Formula	Symmetry	Case	Functional	Surface electron affinity [eV]
Sc2CrH6	No. 225	(1 1 1) surface plane, 15.0 Å film	HLE16	3.30
phosphorus heptabromide	No. 62	(1 1 0) surface plane, outermost layer a half layer of Br, subsurface a half layer of Br, Br, Br, a half layer of Br, a half layer of Br and P, from the bulk band edges	r²SCAN+rVV10	4.78